Computed values

Within DFT-HSE06, Li_Zn in HgZnS₂ [P4̄m2] is found to have a trap level Et − Ev (-1/+1) of 0.18 eV and a trap depth Ec − Et (-1/+1) of 1.36 eV.
Within r2SCAN+rVV10 with HSE06 band edges, trinickel boride (010) on a sodium telluride (111) substrate (remark: this method failed a lab check: a barrier's change between two metals on one substrate) is found to have an electron Schottky barrier of 0.472 eV and a hole Schottky barrier of 2.25 eV.
Electrons in NaCdVO4 [Cmcm] was studied in HSE06 + SOC, where its Seebeck coefficient (1e+18 cm⁻³ doping, 600 K) equals -785 μV K⁻¹, its Seebeck coefficient (1e+19 cm⁻³ doping, 600 K) equals -587 μV K⁻¹, its Seebeck coefficient (1e+20 cm⁻³ doping, 600 K) equals -391 μV K⁻¹ and its Seebeck coefficient (1e+21 cm⁻³ doping, 600 K) equals -210 μV K⁻¹.
CaIrO3 [R-3c] was studied in DFT-r2SCAN, where its average QTAIM atomic volume of Ca equals 11.3 Å³, its average QTAIM atomic volume of Ir equals 12.2 Å³ and its average QTAIM atomic volume of O equals 11.4 Å³.
Nb₅Al₃ [Cmmm] was studied in HISS, where its lowest zone-centre optic mode frequency (negative when imaginary) equals 129.1 cm^-1.
Within DFT-r2SCAN, SiO2 [I-42d] is found to have a nearest-neighbour bond length d(Si–O) of 1.61 Å.
HgVBr₂ [P2/c] was studied in r2SCAN+U+rVV10, where its hole effective mass along the b axis equals 0.58 m₀, its c-axis hole mass mh,c equals 0.65 m₀ and its hole effective mass along a equals 5.2 m₀.
Within r2SCAN shifted to the HSE06 gap, Ca₂SeF₂ [I4/mmm] is found to have an ordinary index no at 589 nm (E ⊥ c) of 2.12 and a refractive index nc at 589 nm of 1.95.
Within r2SCAN+rVV10, Cs₃Tl₃GeBr₈ [R3̄m] is found to have an electron effective mass in the ab plane of 0.75 m₀ and an electron effective mass me* along the c direction of 0.49 m₀.
Within DFT-r2SCAN, Ti₅Nb₂Pd [I4/mmm] is found to have an average QTAIM atomic volume of Ti of 12.9 Å³, an average QTAIM atomic volume of Nb of 22.5 Å³ and an average QTAIM atomic volume of Pd of 24.4 Å³.
Within r2SCAN+rVV10, Ru₂B₃(101̄2) on NbRu(101) is found to have a separation work of 5.49 J m-2, a shortest distance across the interface of 2.21 Å and a work function difference (film minus the substrate) of 0.60 eV.
Li on Mg's site in clinopyroxene MgGeO3 [C2/c] (site 4e at 0 0.73 0.25, in the growth that favours it most) was studied in r2SCAN with HSE06 band edges (remark: further charges may be stable), where its formation energy E_f of the defect with charge 0 for a Fermi level at the top of the valence band equals 1.69 eV and its formation energy E_f of the defect with charge -1 for a Fermi level at the top of the valence band equals 3.14 eV.
Within DFT-PBEsol, Re₃SnS₄Te₄ [R3m] is found to have a mean atomic volume of 24.3 Å³/atom.
CsBi(SeO₄)₂ [R3̄] was studied in DFT-r2SCAN, where its energy above the convex hull equals 0.0 meV per atom, its atomisation energy per atom equals 3.68 eV/atom, its crystallographic density Dx equals 4.70 g/cm³ and its energy of formation including the spin-orbit interaction equals -1.066 eV/atom.
Ca₂Pd₂In₃ [C2/m] was studied in DFT-r2SCAN, where its volume-normalised absorption cross-section of a small spherical particle in water over 400–700 nm equals 25 μm²/μm³ and its volume-normalised absorption cross-section of a small spherical particle in water over 700–1350 nm equals 5.5 μm²/μm³.
Within DFT-r2SCAN, TlPmMo₂O₈ [P4/nnc] is found to have an effective mass of holes in the a–b plane of 1.7 m₀ and a c-axis hole mass mh,c of 9.0 m₀.
iodide sodalite (Na₄Al₃Si₃O₁₂I) was studied in DFT-r2SCAN, where its mean Bader effective charge QB of Na equals 0.89 e, its mean Bader effective charge QB of Al equals 2.58 e, its mean Bader effective charge QB of Si equals 3.34 e, its mean Bader effective charge QB of O equals -1.71 e and its mean Bader effective charge QB of I equals -0.84 e.
Co₇Cu [Fm3̄m] (on the lattice of Pd7Cu) was studied in DFT-r2SCAN, where its electronic DOS in a window of about ±0.2 eV centered on the Fermi energy equals 0.914 states/eV per atom, its spin polarization ratio near the Fermi energy equals -66.08 % and its largest local spin magnetic moment μ_spin equals 2.160 μB.
Hf₂Nb₂C₃ [C2/m] was studied in Eliashberg theory (on r2SCAN's linear response, with PBEsol's spin-orbit correction), where its γ (r2SCAN, with SOC correction if any) equals 6.44 mJ/(mol K²), its r2SCAN superconducting critical temperature from the anisotropic Eliashberg equations with any spin–orbit coupling (SOC) correction applied equals 0.0 K, its λ equals 0.30, its superconducting critical temperature Tc (isotropic Migdal–Eliashberg, r2SCAN, with any spin–orbit coupling correction) equals 0.0 K, its r2SCAN λ⟨ω²⟩ with spin-orbit correction where applied equals 609 meV² and its ω_log (r2SCAN, with any SOC correction) equals 29.9 meV.
huanzalaite (MgWO₄) (+2% biaxial strain in the (001) plane, other dimensions held) was studied in PET-OMAD-S (machine-learned potential), where its lowest zone-centre optic mode frequency (negative when imaginary) equals 86.44 cm^-1.
MgSnCl₆ [R3̄] was studied in DFT-r2SCAN, where its average electron effective mass equals 0.78 m₀.
Hᵢ in WO₂Cl₂ [Pmc2₁] was studied in r2SCAN+rVV10 with HSE06 band edges (remark: further charges may be stable), where its trap level Et − Ev (0/+1) equals 2.21 eV and its trap depth Ec − Et (0/+1) equals 0.99 eV.
Y3ONSe2 [C2/m] was studied in DFT-r2SCAN, where its highest LO frequency of the IR-active modes equals 674 cm^-1.
V₄Cu₅O₁₂ [C2/c] was studied in MACE-MPA-0 (machine-learned potential), where its mean atomic volume equals 10.9 Å³/atom.
Within r2SCAN+rVV10, the (10-11) surface of Sc4Zr9S24 [P-31m] is found to have a surface energy per unit area of 0.57 J m-2.
Within r2SCAN with HSE06 band edges, the interface between crystalline vanadium nitride and zirconia, with 7 interfacial O atoms per nm² (remark: a learned potential made the glass; doubtful) is found to have a hole Schottky barrier of 2.456 eV.
Within DFT-r2SCAN, Tb₃V [Pnma] (remark: 4f moments left out) is found to have a largest local moment of 2.88 μB, a saturation magnetisation μ_0M_s of 0.00 T, a modulus of the electron spin polarization P(EF) of 0.00 % and an E(lowest non-FM order) − E(FM) of -20 meV per magnetic atom.
amorphous Si55B38K7 oxide was studied in r2SCAN+rVV10 (remark: a learned potential made the glass), where its dens. equals 2.095 g/cm³, its tensile modulus equals 38.446 GPa, its mean number of nearest neighbours around a cation equals 3.872, its average bond length equals 1.722 Å and its formation energy equals -2.786 eV/atom.
Within DFT-r2SCAN, Ca₃Ga₂N₄ [C2/m] (at 600 K) is found to have a lattice component of thermal conductivity (κl) of 4.8 W/m-K, a lattice contribution to thermal conductivity in the isotopically pure limit of 4.9 W/m-K, a κph with boundary scattering for 100 nm grains of 3.7 W/m-K, a phononic thermal diffusivity of 1.8 mm²/s, a CV of 2.70 MJ/(m³ K) and a heat-capacity-weighted phonon–phonon linewidth in per cent of frequency of 3.7.
BaMg₂InGa [I4mm] was studied in DFT-r2SCAN, where its shear modulus of elasticity equals 28.4 GPa, its tensile modulus equals 68.4 GPa, its Poisson's ratio ν equals 0.21, its crystallographic density Dx equals 4.42 g/cm³, its bulk modulus of elasticity equals 38.8 GPa and its universal anisotropy factor AU equals 0.22.
Within PET-OMat-S (machine-learned potential), CaNi4O8 [R-3m] (-1% uniaxial strain along [0001]) is found to have a mean atomic volume of 12.0 Å³/atom.
Sr₂YBiCu₂O₇ [Ima2] was studied in r2SCAN+U, where its energy above the convex hull equals 29 meV per atom, its crystallographic density Dx equals 6.57 g/cm³ and its energy of formation including the spin-orbit interaction equals -2.207 eV/atom.